{"compound": "HfPtGe", "space_group": "Pnma", "method": "DFT-r2SCAN", "unit cell volume [Å³]": 201.5, "number of atoms in the cell": 12}
{"compound": "monoclinic C3 Nb2 Zr2", "space_group": "#12", "method": "DFT-r2SCAN", "conventional cell volume [Å³]": 193.2, "number of atoms in the cell": 14}
{"compound": "monoclinic Ga1 In1", "space_group": "#12", "method": "DFT-PBE", "conventional cell volume (4 atoms) [Å³]": 94.34}
{"compound": "hexagonal Ag1 Ba1 Sn1", "space_group": "#187", "method": "SevenNet-0 (machine-learned potential)", "remark": "doubtful: it relaxed to a cell whose proportions differ from the given one's by over 8%", "volume of the conventional unit cell (Z = 1) [Å³]": 100.5, "volume per atom [Å³]": 33.49}
{"compound": "trigonal P2 Pb1 Si1", "space_group": "#156", "method": "PET-MAD-S 1.6 (machine-learned potential)", "unit cell volume [Å³]": 110.9, "number of formula units Z": 1}
{"compound": "monoclinic Cd3 S1 Se2", "space_group": "#8", "method": "DFT-PBEsol", "volume of the conventional unit cell (24 atoms) [Å³]": 649.4}
{"compound": "rutile SnO2", "space_group": "P42/mnm", "method": "DFT-PBEsol", "volume of the conventional unit cell [Å³]": 73.28, "number of formula units Z": 2}
{"compound": "cubic BaZrO3", "space_group": "#221", "method": "DFT (LDA)", "cell volume V [Å³]": 71.64, "number of atoms in the cell": 5, "volume per atom [Å³]": 14.33}
{"compound": "tetragonal Ru1 Ti2 Zr1", "space_group": "#123", "method": "DFT-r2SCAN", "cell volume (4 atoms) [Å³]": 68.48}
{"compound": "Ca2InGaN2", "space_group": "P4mm", "method": "DFT-r2SCAN", "unit cell volume [Å³]": 102.2, "number of formula units Z": 1, "volume per atom [Å³]": 17.03}
{"compound": "rhombohedral Al1 Ga2 Lu1 O6", "space_group": "#146", "method": "DFT-PBEsol", "cell volume (hexagonal axes) [Å³]": 310.2, "number of formula units Z": 3}
{"compound": "cubic Se3 W1", "space_group": "#204", "method": "r2SCAN+rVV10+SOC", "unit cell volume [Å³]": 707.5, "number of formula units Z": 8, "volume per atom [Å³]": 22.11}
{"compound": "hexagonal As4 I1 K1 O6", "space_group": "#191", "method": "DFT-PBEsol", "unit cell volume [Å³]": 221.8, "number of atoms in the cell": 12}
{"compound": "monoclinic Ni2 Pd4 Pt3 V1", "space_group": "#10", "method": "DFT-r2SCAN", "cell volume (10 atoms) [Å³]": 140.8}
{"compound": "chalcopyrite ZnSiP2", "method": "DFT-r2SCAN", "volume of the unit cell [Å³]": 302.7, "number of formula units Z": 4}
{"compound": "CoF2", "space_group": "Pa-3", "method": "r2SCAN+U", "cell volume [Å³]": 129.0, "number of formula units Z": 4}
{"compound": "tetragonal Ir1 Ni1 Pd1 Ta1", "space_group": "#119", "method": "DFT-PBEsol", "unit cell volume [Å³]": 112.0, "number of formula units Z": 2, "volume per atom [Å³]": 14.00}
{"compound": "orthorhombic Ge2 Si6 Ti2 V1 Zr1", "space_group": "#21", "method": "PET-OMat-S (machine-learned potential)", "unit cell volume [Å³]": 359.3, "number of atoms in the cell": 24}
{"compound": "BaPtGe3", "space_group": "Fmm2", "method": "DFT-HSE06", "unit cell volume [Å³]": 429.8, "number of formula units Z": 4, "volume per atom [Å³]": 21.49}
{"compound": "Ca2Pd2Sn", "space_group": "Fdd2", "method": "DFT-r2SCAN", "unit cell volume (40 atoms) [Å³]": 927.6, "volume per atom [Å³]": 23.19}
{"compound": "monoclinic La2 O7 Sn2", "space_group": "#14", "method": "DFT-r2SCAN", "unit cell volume (Z = 4) [Å³]": 665.7}
{"compound": "Sc2NbAs3", "space_group": "I4/mmm", "method": "DFT-r2SCAN", "volume of the unit cell (12 atoms) [Å³]": 234.2}
{"compound": "rhombohedral Ga2 S3", "space_group": "#167", "method": "DFT-r2SCAN", "unit cell volume (hexagonal axes) [Å³]": 545.5, "number of formula units Z": 6, "volume per atom [Å³]": 18.18}
{"compound": "monoclinic Cl4 Cu1", "space_group": "#12", "method": "rev-vdW-DF2", "unit cell volume [Å³]": 514.5, "number of atoms in the cell": 20, "volume per atom [Å³]": 25.72}
{"compound": "orthorhombic As1 Cu2 S4 Tl1", "space_group": "#40", "method": "DFT-HSE06", "unit cell volume (Z = 4) [Å³]": 723.8}
{"compound": "L10 CuNi", "method": "DFT-PBEsol", "unit cell volume [Å³]": 21.55, "number of formula units Z": 1}
{"compound": "CuN3", "space_group": "I41/a", "method": "SCAN", "cell volume V [Å³]": 391.0, "number of formula units Z": 8, "volume per atom [Å³]": 12.22}
{"compound": "ZrPtCuSi2", "space_group": "I-4m2", "method": "DFT-r2SCAN", "cell volume V (Z = 2) [Å³]": 151.3, "volume per atom [Å³]": 15.13}
{"compound": "trigonal Cu2 Mg1 S4 Si1", "space_group": "#164", "method": "MACE-MPA-0 (machine-learned potential)", "cell volume V [Å³]": 157.3, "number of formula units Z": 1, "volume per atom [Å³]": 19.66}
{"compound": "cubic Ca1 Mg3 O4", "space_group": "#221", "method": "PET-OMAD-S (machine-learned potential)", "volume of the unit cell [Å³]": 85.10, "number of atoms in the cell": 8}
{"compound": "triclinic Bi2 Fe1 O6 Pd1", "space_group": "#2", "method": "r2SCAN+U+rVV10", "unit cell volume (20 atoms) [Å³]": 278.8, "volume per atom [Å³]": 13.94}
{"compound": "cubic Cu1 In1 Pb1 Pt1", "space_group": "#216", "method": "DFT-PBEsol", "volume of the conventional unit cell (Z = 4) [Å³]": 298.5}